Formula & Space group & System & Method & Result \\
\hline
Cd1 Fr2 Te2 & Ibam, No. 72 & lattice parameters set to Fr$_2$ZnTe$_2$ values & GGA-PBEsol & lowest optical phonon at the zone centre (negative if imaginary) 31.85 cm⁻¹; mean electronic relative permittivity 5.351; long-wavelength refractive index (mean over directions) 2.313 \\
Mo1 N1 Ta1 & P4/nmm, No. 129 & - & r²SCAN & lowest optical phonon at the zone centre (negative if imaginary) 114.0 cm⁻¹ \\
Li2Ta2SeO3 & P3m1 & - & MACE-MPA-0 (machine-learned potential) & lowest optical phonon at the zone centre (negative if imaginary) 37.90 cm⁻¹ \\
Al1 Cu1 Se4 Sn1 & I$\bar{4}$, No. 82 & biaxial ε$_∥$ = +1%, (001) plane & r²SCAN & lowest optical phonon at the zone centre (negative if imaginary) 66.54 cm⁻¹ \\